Crystal & Symmetry & Functional & Result \\
\hline
InB6P2Sb5 & R3m & DFT (LDA) & unit cell volume (hexagonal axes, Z = 3) 740.1 Å³; volume per atom 17.62 Å³ \\
In3PAs2 & Imm2 & GFN1-xTB (tight binding) & unit-cell volume 330.2 Å³; number of atoms in the cell 12 \\
orthorhombic Ge1 Hf1 Se8 Si2 & #35 & MACE-MPA-0 (machine-learned potential) & unit cell volume (24 atoms) 566.5 Å³; volume per atom 23.60 Å³ \\
monoclinic Hf1 Nb1 O8 Ti1 Zr1 & #3 & SevenNet-l3i5 (machine-learned potential) & volume of the conventional unit cell 163.7 Å³; number of formula units Z 1 \\
rhombohedral Hg2 Mg3 S1 Se4 & #160 & DFT-HSE06 & conventional cell volume (hexagonal axes) 805.5 Å³; number of formula units Z 3 \\
monoclinic Sb1 Te1 Y2 & #12 & MACE-MPA-0 (machine-learned potential) & unit-cell volume (Z = 2) 236.9 Å³ \\
LiAg2MoO3F3 & R3 & DFT-r2SCAN & unit cell volume (hexagonal axes, Z = 3) 392.9 Å³; volume per atom 13.10 Å³ \\
orthorhombic Cr1 Gd1 S24 Sc22 Te12 & #25 & r²SCAN+rVV10 & volume of the unit cell (Z = 1) 1490 Å³; volume per atom 24.83 Å³ \\
hexagonal As1 Cr1 Zr1 & #189 & DFT-r2SCAN & unit cell volume 151.2 Å³; number of formula units Z 3 \\
orthorhombic Mo9 Ta2 Ti1 & #71 & OFR2 & volume of the conventional unit cell (24 atoms) 377.9 Å³ \\
Be5S4Te & I-4m2 & DFT-HSE06 & unit-cell volume 314.7 Å³; number of atoms in the cell 20 \\
tetragonal Cu1 Eu1 Ge3 & #107 & HSE12s & unit-cell volume (Z = 2) 199.7 Å³ \\